{"compound": "Fe1 Si2 Y1", "space_group": "P2₁/m, no. 11", "method": "DFT (r2SCAN)", "largest spin moment within a sphere [μB]": 0.53}
{"compound": "ZrO2", "space_group": "Pnma", "method": "DFT (r2SCAN)", "mean electron effective mass [electron masses]": 3.30}
{"compound": "Ti2Hf5C7", "space_group": "R3m", "method": "DFT-PBEsol", "formation energy [eV per atom]": -0.28}
{"compound": "Cu1 In1 Mg2 Se4", "space_group": "Cm, no. 8", "method": "hybrid DFT (HSE06)", "volume [Å³ per atom]": 25.7}
{"compound": "H6 Mg2 Sr1", "space_group": "P4/mmm, no. 123", "method": "r²SCAN+rVV10", "remark": "the crystal is unstable", "energy to give off H2 [eV per molecule]": 0.78}
{"compound": "Ga4 Pt3", "space_group": "C2/m, no. 12", "method": "DFT (r2SCAN)", "elastic constant (C11) [GPa]": 121, "elastic constant (C12) [GPa]": 82.1, "elastic constant (C13) [GPa]": 66.9, "elastic constant (C22) [GPa]": 116, "elastic constant (C23) [GPa]": 70.4, "elastic constant (C33) [GPa]": 149}
{"compound": "CaSe(100)/TaRuSb(110) junction", "method": "r²SCAN+rVV10", "work of separation [J/m²]": 0.931, "shortest distance across [Å]": 2.83, "interface dipole [eV]": -1.29}
{"compound": "Cs1 Ni1 Np2 S4", "space_group": "Cmcm, no. 63", "method": "DFT (r2SCAN)", "volume [Å³ per atom]": 24.9}
{"compound": "C₁₆H₇CuN₉", "space_group": "P1̄, no. 2", "method": "r²SCAN+rVV10", "other spins edge below the valence band top [eV]": 0.02, "other spins edge above the conduction band bottom [eV]": 1.24}
{"compound": "double perovskite NaLaFeWO₆", "method": "r²SCAN+U", "formation energy [eV per atom]": -2.57}
{"compound": "C₁₀H₂₁NO₇", "space_group": "P2₁, no. 4", "method": "r²SCAN+rVV10", "electrons per atom (filled shells, N 2p)": 3.8, "band centre from the valence band top (filled shells, N 2p) [eV]": -5.26}
{"compound": "RhSb", "space_group": "P63/mmc", "method": "DFT (r2SCAN)", "states at Fermi level with spin-orbit coupling [per eV per atom]": 0.44}
{"compound": "CrRuP", "space_group": "Pnma", "method": "DFT (r2SCAN)", "largest spin moment on one atom [μB]": 3.268, "median energy of the optical transitions [eV]": 1.989}
{"compound": "Na₂S₂O₃ (sodium thiosulphate)", "space_group": "P2₁/c, no. 14", "system": "F_O center, site 4e at 0.16 0.7 0.12, in the growth that favours it most", "method": "r²SCAN with HSE06 band edges", "formation energy with Fermi level at valence band top (charge +1) [eV]": -0.06, "formation energy with Fermi level at valence band top (charge 0) [eV]": 1.21, "formation energy with Fermi level at valence band top (charge -1) [eV]": 4.16}
{"compound": "Ge1 Li1", "space_group": "I4₁/a, no. 88", "method": "HSE06+SOC", "undoped Seebeck coefficient (300 K) [μV/K]": -6, "undoped Seebeck coefficient (600 K) [μV/K]": -6, "undoped Seebeck coefficient (900 K) [μV/K]": -1}
{"compound": "Rb3TlPu3Se8", "space_group": "R-3m", "method": "r²SCAN+rVV10", "states at the Fermi level [per eV per atom]": 0.64}